Calculated properties

[r²SCAN] tetragonal PtO: ⟨q_Bader⟩(Pt) = 0.90 e, ⟨q_Bader⟩(O) = -0.90 e
[r²SCAN] cubic WZnSrBaO6 (F-43m): ⟨q_Bader⟩(Ba) = 1.60 e, ⟨q_Bader⟩(Sr) = 1.66 e, ⟨q_Bader⟩(Zn) = 1.41 e, ⟨q_Bader⟩(W) = 3.10 e, ⟨q_Bader⟩(O) = -1.29 e
[r²SCAN] tetragonal Hf4ScN4 (I4/m): ⟨q_Bader⟩(Sc) = 1.47 e, ⟨q_Bader⟩(Hf) = 1.66 e, ⟨q_Bader⟩(N) = -2.03 e
[r²SCAN] CaNb4O11 (P6322): ⟨q_Bader⟩(Ca) = 1.67 e, ⟨q_Bader⟩(Nb) = 2.92 e, ⟨q_Bader⟩(O) = -1.21 e
[r²SCAN] trigonal RuTlNaF6 (P312): ⟨q_Bader⟩(Na) = 0.91 e, ⟨q_Bader⟩(Tl) = 0.94 e, ⟨q_Bader⟩(Ru) = 2.20 e, ⟨q_Bader⟩(F) = -0.67 e
[r²SCAN] tetragonal Au2Nb3 (I4/mmm): ⟨q_Bader⟩(Nb) = 0.54 e, ⟨q_Bader⟩(Au) = -0.80 e
[r²SCAN+rVV10] orthorhombic In5Ba2P5 (Pnma): ⟨q_Bader⟩(Ba) = 1.39 e, ⟨q_Bader⟩(In) = 0.68 e, ⟨q_Bader⟩(P) = -1.23 e
[r²SCAN] orthorhombic AgPd3S (Pma2): ⟨q_Bader⟩(Pd) = 0.08 e, ⟨q_Bader⟩(Ag) = 0.18 e, ⟨q_Bader⟩(S) = -0.41 e
[r²SCAN] orthorhombic CuLaP2 (Fmm2): ⟨q_Bader⟩(La) = 1.62 e, ⟨q_Bader⟩(Cu) = 0.20 e, ⟨q_Bader⟩(P) = -0.91 e
[r²SCAN] Hf2CuZn16 (R3m): ⟨q_Bader⟩(Hf) = 1.49 e, ⟨q_Bader⟩(Cu) = -0.30 e, ⟨q_Bader⟩(Zn) = -0.17 e
[r²SCAN] AgPdF4 (C2/c): ⟨q_Bader⟩(Ag) = 0.90 e, ⟨q_Bader⟩(Pd) = 1.57 e, ⟨q_Bader⟩(F) = -0.62 e
[r²SCAN+U+rVV10] eriochalcite (CuCl2·2H2O): ⟨q_Bader⟩(Cu) = 1.20 e, ⟨q_Bader⟩(O) = -1.23 e, ⟨q_Bader⟩(H) = 0.63 e, ⟨q_Bader⟩(Cl) = -0.64 e
[r²SCAN] orthorhombic Nb2LiO5 (Cmcm): ⟨q_Bader⟩(Li) = 0.92 e, ⟨q_Bader⟩(Nb) = 2.67 e, ⟨q_Bader⟩(O) = -1.25 e
[r²SCAN] monoclinic InRh2As (P21/c): ⟨q_Bader⟩(Rh) = -0.38 e, ⟨q_Bader⟩(In) = 0.64 e, ⟨q_Bader⟩(As) = 0.12 e
[r²SCAN+rVV10] triclinic C8H10N4NiO6S2 (P-1): ⟨q_Bader⟩(Ni) = 1.28 e, ⟨q_Bader⟩(C) = 0.84 e, ⟨q_Bader⟩(O) = -1.26 e, ⟨q_Bader⟩(N) = -1.36 e, ⟨q_Bader⟩(H) = 0.50 e, ⟨q_Bader⟩(S) = 0.01 e
[r²SCAN] orthorhombic PtIr2Ti3 (Cmmm): ⟨q_Bader⟩(Ti) = 1.49 e, ⟨q_Bader⟩(Ir) = -1.48 e, ⟨q_Bader⟩(Pt) = -1.52 e
[r²SCAN] monoclinic PtAgO2 (C2/m): ⟨q_Bader⟩(Ag) = 0.58 e, ⟨q_Bader⟩(Pt) = 1.24 e, ⟨q_Bader⟩(O) = -0.91 e
[r²SCAN] FeNi8Si2 (Immm): ⟨q_Bader⟩(Fe) = 0.51 e, ⟨q_Bader⟩(Ni) = -0.19 e, ⟨q_Bader⟩(Si) = 0.50 e
[r²SCAN+rVV10] K4BaP2S8 (Ibam): ⟨q_Bader⟩(K) = 0.84 e, ⟨q_Bader⟩(Ba) = 1.49 e, ⟨q_Bader⟩(P) = 1.62 e, ⟨q_Bader⟩(S) = -1.01 e
[r²SCAN+rVV10] rhombohedral GaCuTe2 (R3m): ⟨q_Bader⟩(Cu) = 0.19 e, ⟨q_Bader⟩(Ga) = 0.64 e, ⟨q_Bader⟩(Te) = -0.42 e
[r²SCAN] LiAcPuO6 (P312): ⟨q_Bader⟩(Li) = 0.91 e, ⟨q_Bader⟩(Ac) = 2.42 e, ⟨q_Bader⟩(Pu) = 2.82 e, ⟨q_Bader⟩(O) = -1.02 e
[r²SCAN] tetragonal Ag2YLa (P4/mmm): ⟨q_Bader⟩(La) = 1.31 e, ⟨q_Bader⟩(Y) = 1.58 e, ⟨q_Bader⟩(Ag) = -1.45 e
[r²SCAN+rVV10] Ba4TeSe2S (Imma): ⟨q_Bader⟩(Ba) = 1.44 e, ⟨q_Bader⟩(Te) = -1.38 e, ⟨q_Bader⟩(Se) = -1.44 e, ⟨q_Bader⟩(S) = -1.49 e
[r²SCAN] VMnGa5 (Cmmm): ⟨q_Bader⟩(V) = 0.74 e, ⟨q_Bader⟩(Mn) = 0.32 e, ⟨q_Bader⟩(Ga) = -0.21 e